Computed values

We ran rev-vdW-DF2 on BSe (space group P-3m1) and found that its unit cell volume is 66.06 Å³ and its number of atoms in the cell is 4.
We ran SevenNet-0 (machine-learned potential) on Ga6OS2Se6 (space group Imm2) and found that its unit cell volume (30 atoms) is 735.0 Å³ and its volume per atom is 24.50 Å³.
When Al2Ca3GaLa3Si3 (space group C2) is calculated with r²SCAN, the unit cell volume (Z = 2) is 638.4 Å³.
When H6Li2OS3 (space group Cm) is calculated with rev-vdW-DF2, the unit cell volume is 329.0 Å³ and the number of atoms in the cell is 24.